DFT results

formula  functional  remark  result
F-43m CdSe(110) on R-3m BaTiF6(01-12)  r2SCAN+rVV10  -  work of separation W_sep 0.281 J/m²; shortest distance across the interface 2.32 Å; interfacial dipole 0.489 eV
orthorhombic PdSe2 (001)/trigonal Pr2O2Se (01-11) junction  r2SCAN+rVV10  -  work of separation W_sep 0.477 J/m²; shortest distance across the interface 2.88 Å; interfacial dipole 0.219 eV
Ni (111) bonded to Sr2TiO4 (001) (K2NiF4 structure)  r2SCAN+rVV10  this method failed a lab check: a work of adhesion's change between two substrates  work of separation W_sep 1.14 J/m²; work of adhesion Wad (at most 2γ_metal) 1.14 J/m²; wetting angle θ 123 deg
cubic ZnS (100)/orthorhombic perovskite BaTiO3 (010) junction  r2SCAN+rVV10  -  work of separation W_sep 1.42 J/m²; shortest distance across the interface 1.96 Å; interfacial dipole 2.69 eV
Fm-3m Cu(110) on F-43m BeSe(110)  r2SCAN+rVV10  this method failed a lab check: work of separation  work of separation W_sep 1.14 J/m²
PbFCl-type NdSF (001)/orthorhombic AlO2H (100) junction  r2SCAN+rVV10  -  work of separation W_sep 0.358 J/m²; shortest distance across the interface 2.03 Å; interfacial dipole 0.391 eV
tetragonal Mn2Au (001)/orthorhombic HfSi2 (010) junction  r2SCAN+rVV10  -  work of separation W_sep 3.32 J/m²; shortest distance across the interface 2.33 Å; work function difference (Mn2Au minus HfSi2) -1.51 eV
Im-3m V(111) on P63/mmc WS2(0001)  r2SCAN+rVV10  this method failed a lab check: work of separation  work of separation W_sep 1.58 J/m²
cubic OsSi (110)/cubic AlP (110) junction  r2SCAN+rVV10  -  work of separation W_sep 2.12 J/m²; shortest distance across the interface 2.16 Å; interfacial dipole 0.85 eV
cubic Fe (111)/cubic BaTe (100) junction  r2SCAN+rVV10  this method failed a lab check: work of separation  work of separation W_sep 1.07 J/m²
monoclinic SrAl4O7 (100)/tetragonal Cu2CdGeSe4 (001) junction  r2SCAN+rVV10  -  work of separation W_sep 0.44 J/m²; shortest distance across the interface 1.96 Å; interfacial dipole -0.76 eV
Fm-3m Ir(111) on P63/mmc C(0001)  r2SCAN+rVV10  -  work of separation W_sep 0.56 J/m²; shortest distance across the interface 3.41 Å; work function difference (Ir minus C) 1.27 eV
trigonal La2O2S (0001)/cubic PbS (111) junction  r2SCAN+rVV10  -  work of separation W_sep 0.49 J/m²; shortest distance across the interface 3.02 Å; interfacial dipole -0.04 eV
R-3c Al2O3(01-12) on P42/mnm TiO2(100)  r2SCAN+rVV10  -  work of separation W_sep 1.61 J/m²; shortest distance across the interface 1.82 Å; interfacial dipole -0.792 eV
monoclinic Bi2In4S9 (100)/tetragonal PrOCl (001) junction  r2SCAN+rVV10  -  work of separation W_sep 0.25 J/m²; shortest distance across the interface 2.71 Å; interfacial dipole -0.10 eV
β-DyH2 (111)/trigonal SrZn2P2 (0001) junction  r2SCAN+rVV10  this method failed a lab check: work of separation  work of separation W_sep 1.03 J/m²